alpha-SnS (space group Pnma) by r2SCAN and r2SCAN+rVV10 => highest polar longitudinal frequency 287 cm-1
trigonal SnInSb (space group No. 156) by HSE06 hybrid DFT => lowest optical phonon at the zone centre (negative if imaginary) 73.09 cm⁻¹
Na2ZnB6O11 (space group C2/c) by r2SCAN meta-GGA => elastic constant (C46) -4.5 GPa
tetragonal InNb5 (space group No. 123) by r2SCAN meta-GGA => reflectance (450 nm) 57 %, reflectance (550 nm) 58 %, reflectance (633 nm) 61 %, reflectance (650 nm) 62 %
Y2CuAg (space group Amm2) by r2SCAN meta-GGA => unscreened plasma energy of free electrons 3.70 eV, least unscreened plasma energy over polarisations 3.40 eV, lowest plasmon 11.61 eV, plasmonic quality −ε1/ε2 at 633 nm 1.0, sunlight absorbed by an opaque piece 37 %, daylight through a 10 nm film 45 %
tetragonal Mn4Nb5P4 (space group No. 87) by r2SCAN meta-GGA => electrons per atom (filled shells, Nb 4d) 4.4, band centre from the Fermi level (filled shells, Nb 4d) -3.05 eV, electrons per atom (filled shells, Mn 3d) 5.9, band centre from the Fermi level (filled shells, Mn 3d) -2.53 eV, electrons per atom (filled shells, P 3p) 3.6, band centre from the Fermi level (filled shells, P 3p) -5.44 eV
tetragonal AuRbC2 (space group No. 123) by DFT (PBEsol) => volume 25.7 Å³/atom
orthorhombic CuCa2 (space group No. 62) by r2SCAN+rVV10 => highest phonon frequency 195 cm-1, mean phonon frequency 129 cm-1, Debye temperature of the mean phonon frequency 247 K, widest phonon gap 0 cm-1, zero point energy 23.9 meV/atom, isochoric specific heat at 298 K 0.503 J/(g K)
tetragonal ZrSiO4 (space group No. 141), N_O-La_Zr associate by HSE06 hybrid DFT (remark: La_Zr–N_O(+4) may not be converged; the host may rearrange around La_Zr–N_O(+4); N_O(+5) can rearrange into a lower defect; N_O(+5) may not be converged; the host may rearrange around N_O(+5)) => binding energy (positive if they attract) (La_Zr(-1) + N_O(+5) → La_Zr–N_O(+4)) 1.26 eV
orthorhombic ZnPt9La2 (space group No. 65) by r2SCAN meta-GGA => absorption of a small sphere in water (400 to 700 nm) 14 μm²/μm³, absorption of a small sphere in water (700 to 1350 nm) 4.2 μm²/μm³
LaS2 (space group Pnma) by HSE06 with spin–orbit coupling => undoped Seebeck coefficient with scattering by density of states (900 K) -693 μV/K
monoclinic ThCs2S3 (space group No. 12) by r2SCAN+rVV10 => electron density of states mass 2.1 m_e, effective density of conduction states at 300 K 7.9e+19 per cm³, distance to the next conduction band 0.18 eV, hole mass 1.6 m_e, hole density of states mass 1.7 m_e, effective density of valence states at 300 K 5.8e+19 per cm³
Pt2CuZn (space group I4/mmm), (001) surface, ending in 2 Pt over CuZn by r2SCAN meta-GGA => work function 5.66 eV
rhombohedral GaCo4Mn2Ge (space group No. 166) by r2SCAN meta-GGA => unscreened plasma energy of free electrons 3.80 eV, lowest plasmon 17.03 eV, sunlight absorbed by an opaque piece 49 %, daylight through a 10 nm film 23 %, width of hyperbolic range 0.00 eV, mean interband ε2 from 800 to 2500 nm 20
rhombohedral Na8SF6 (space group No. 148), keeping the Ag8SF6 lattice by HSE06 hybrid DFT => lowest optical phonon at the zone centre (negative if imaginary) 61.77 cm⁻¹
hexagonal AlZn2Sr4Si5 (space group No. 187), Ga_Zn defect, 1 out of 6 by PET-MAD-S 1.6 (machine-learned potential) (remark: doubtful: the cells may differ in a second way, such as a distortion that only some of them made, so their differences needn't come from the stated change) => substitution energy -0.33 eV
orthorhombic Sc2Se3 (space group No. 70), (001) plane strained biaxially by +2%, remaining dimensions unchanged by PET-OMAD-S (machine-learned potential) => energy relative to the unstrained cell 6.255 meV/atom, mean in-plane stress, positive in tension 2.073 GPa
tetragonal TiAg2CdS4 (space group No. 82) by HSE06 hybrid DFT => calculated band gap 2.07 eV
2L-Ti2PSe2 by r2SCAN+rVV10 (remark: this method failed a lab check: work of separation) => work of separation 0.383 J/m²
Pd3Au4Zn4 (space group Immm) by r2SCAN meta-GGA => calculated band gap with spin-orbit coupling 0.00 eV
cubic TaCu3Te4 (space group No. 215), at T = 600 K by r2SCAN+rVV10 => median free path (heat carriers) 41 nm, median speed (heat carriers) 1.6 km/s, median lifetime (heat carriers) 22 ps
Ag4AuAl (space group Cmmm) by r2SCAN meta-GGA => mean interband ε2 from 800 to 2500 nm 36
monoclinic ZrAc2Cs2Se6 (space group No. 12), N_Se defect, crystallographic site 4i, (x, y, z) = (0.23, 0, 0.31) by r2SCAN+rVV10 with HSE06 band edges => zero phonon line (electron capture at charge 0) 1.95 eV, relaxation energy (electron capture at charge 0) 0.82 eV, mean phonon energy (electron capture at charge 0) 17 meV, lower bound on the Huang Rhys factor (electron capture at charge 0) 47.2, classical barrier to nonradiative capture (electron capture at charge 0) 0.38 eV, emission peak if radiative (electron capture at charge 0) 1.13 eV
4H hexagonal perovskite CrBaO3 by r2SCAN+U => states at the Fermi level per eV per atom of its element (Ba 5d) 0.11, states at the Fermi level per eV per atom of its element (Cr 3d) 1.54, states at the Fermi level per eV per atom of its element (O 2p) 0.42